| Compound | Space group | Functional | Remark | Result |
|---|---|---|---|---|
| Hg2UO4 | P2/m, no. 10 | HSE06 | - | theoretical least direct gap 3.18 eV |
| ScIn2AlO6 | R3, no. 146 | SevenNet-0 (machine-learned potential) | - | lowest optical phonon at the zone centre (negative if imaginary) 133.8 cm⁻¹ |
| SnSi3 | P3m1 | PBEsol | - | elastic constant C33 169.9 GPa; elastic constant C44 35.94 GPa; Poisson's ratio (Hill average) 0.265; Vickers hardness (empirical estimate) 6.162 GPa; longitudinal speed of sound in a polycrystal 5.940 km/s; transverse speed of sound in a polycrystal 3.357 km/s |
| Co2B2O5 | P-1, no. 2 | r2SCAN+U | - | density 4.16 g/cm³; energy above competing phases 24 meV/atom |
| NaEuO(SO4) | Cmme, no. 67 | the free ion's multiplets | - | free f ion's effective moment at 300 K 3.1 μB |
| HfHg3 | Pm-3m, no. 221 | r²SCAN | - | formation energy 0.03 eV per atom |
| CrB-type VB | Cmcm | PBE | - | shear modulus 233.7 GPa; Young's modulus 545 GPa |
| TiVB2 | P4/mmm, no. 123 | PBEsol | - | volume 10.4 Å³ per atom |
| KCdAs | P4/nmm | a fit to the RPA's screening (on r2SCAN's bands) | - | inverse range of the screening 1.16 Å⁻¹ |
| CaPd2As2 | I4/mmm, no. 139 | r²SCAN | - | phonon-limited resistivity at 300 K along the best direction in r2SCAN 16.42 μΩ cm |
| Li3NiMoO5 | P-1, no. 2 | r²SCAN | the magnetic order is undecided | net magnetic moment 0.20 μB per atom |
| FeTcF6 | P-1, no. 2 | r2SCAN+U | - | density 4.23 g/cm³ |